When Nb3TeI3Cl4 (P3m1) is calculated with r2SCAN+rVV10, the E_hull is 47 meV per atom, the cohesive energy per atom is 4.07 eV/atom, the density ρ is 5.02 g/cm3 and the heat of formation with spin-orbit effects included is -1.120 eV/atom.
We ran r2SCAN+rVV10 on Cs3SbSe4 (Pnma) and found that its E_hull is 0.0 meV per atom, its cohesive energy per atom is 3.08 eV/atom, its density ρ is 4.41 g/cm3 and its heat of formation with spin-orbit effects included is -1.085 eV/atom.
We ran r2SCAN+rVV10 on NaNbOCl4 (C2) and found that its E_hull is 18 meV per atom, its cohesive energy per atom is 4.29 eV/atom and its density ρ is 2.87 g/cm3.
When Sr2GdWO6 (C2/m) is calculated with r2SCAN+U, the E_hull is 32 meV per atom and the density ρ is 7.11 g/cm3.
When C19H17BrO2 (P-1) is calculated with r2SCAN+rVV10, the E_hull is 188 meV per atom, the cohesive energy per atom is 5.06 eV/atom and the density ρ is 1.56 g/cm3.
When TlAgZrSe3 (P21/m) is calculated with r2SCAN+rVV10, the E_hull is 0.0 meV per atom, the cohesive energy per atom is 4.23 eV/atom, the density ρ is 7.03 g/cm3 and the heat of formation with spin-orbit effects included is -0.938 eV/atom.
We ran r²SCAN on Rb3TiOF5 (I4mm) and found that its E_hull is 0.0 meV per atom, its cohesive energy per atom is 4.66 eV/atom and its density ρ is 3.66 g/cm3.
When Zn3In2O6 (R3m) is calculated with r²SCAN, the E_hull is 84 meV per atom, the cohesive energy per atom is 4.04 eV/atom and the density ρ is 6.19 g/cm3.
We ran r²SCAN on Cr4GeS8 (F-43m) and found that its E_hull is 19 meV per atom, its cohesive energy per atom is 4.07 eV/atom and its density ρ is 3.71 g/cm3.
We ran r²SCAN on Ag3IrO4 (P4122) and found that its E_hull is 54 meV per atom, its cohesive energy per atom is 3.79 eV/atom, its density ρ is 8.91 g/cm3 and its heat of formation with spin-orbit effects included is -0.412 eV/atom.
When PaIBr6 (C2/m) is calculated with r2SCAN+rVV10, the E_hull is 38 meV per atom, the cohesive energy per atom is 3.30 eV/atom, the density ρ is 4.39 g/cm3 and the heat of formation with spin-orbit effects included is -1.164 eV/atom.
When C12H8FeN10 (C2/m) is calculated with r2SCAN+rVV10, the E_hull is 322 meV per atom, the cohesive energy per atom is 5.13 eV/atom and the density ρ is 1.68 g/cm3.